Simulation summary

We ran r2SCAN+rVV10 on ZrVS4 (C2/m) and found that its density is 3.68 g/cm³.

When strontium silver selenide (SrAg2Se2) (P-3m1) is calculated with HSE06, the calculated least direct gap is 1.50 eV and the calculated band gap with spin-orbit coupling is 1.40 eV.

We ran r2SCAN on the Sr-Mg-Zn compound SrMg9Zn3 (C2/m) and found that its elastic constant (C11) is 81.0 GPa, its elastic constant (C12) is 22.4 GPa, its elastic constant (C13) is 21.9 GPa, its elastic constant (C22) is 77.3 GPa, its elastic constant (C23) is 25.5 GPa and its elastic constant (C33) is 84.6 GPa.

When the Mg-Pt-Ag-Zn compound MgPtAgZn (F-43m) is calculated with r2SCAN, the interband ε2 (0.5 eV) is 34, the interband ε2 (0.75 eV) is 66, the interband ε2 (1 eV) is 24, the interband ε2 (1.25 eV) is 12, the interband ε2 (1.5 eV) is 6.5 and the interband ε2 (2 eV) is 2.7.

We ran r2SCAN+U shifted to the HSE06 gap on magnesium vanadium oxide (MgV5O10) (P1) and found that its calculated onset above band gap is 0.24 eV, its onset of direct absorption at 10 per μm is 1.56 eV, its direct absorption at 589 nm is 29 per μm and its efficiency of an ideal solar cell 0.5 μm thick by direct absorption is 25.4 %.

When FNb2O7W (Cmmm) is calculated with r2SCAN+U, the mean Bader basin volume (Nb) is 8.8 Å³, the mean Bader basin volume (W) is 9.3 Å³, the mean Bader basin volume (O) is 13.1 Å³ and the mean Bader basin volume (F) is 12.7 Å³.

We ran r2SCAN on magnesium nickel iron oxide (MgNiFe4O8) (R3m) and found that its mean field temperature is 727 K, its Curie Weiss temperature is -689 K and its magnon bandwidth is 157 meV.

We ran r2SCAN on Ba4FSbTe2 (I4/mmm) and found that its shear modulus (Hill average) is 16.72 GPa, its Young's modulus (Hill average) is 41.51 GPa, its elastic constant C11 is 71.56 GPa, its elastic constant C12 is 8.22 GPa and its elastic constant C13 is 8.23 GPa.